{"compound": "CaBi2MnO6", "space_group": "R3, no. 146", "method": "r²SCAN+U", "specific heat capacity at constant volume cV (T = 298 K) [J g⁻¹ K⁻¹]": 0.332}
{"compound": "Zr2FePdBi2", "space_group": "I-42d, no. 122", "method": "r²SCAN", "specific heat capacity at constant volume cV (T = 298 K) [J g⁻¹ K⁻¹]": 0.187}